{"compound": "cubic Ta-Ru-Zn compound TaRu2Zn", "space_group": "Fm-3m", "method": "r²SCAN", "cell volume V (16 atoms) [Å³]": 231.7}
{"compound": "Sb2SiO5", "space_group": "P-421m", "method": "PBE", "cell volume V [Å³]": 411.7, "number of formula units Z": 2}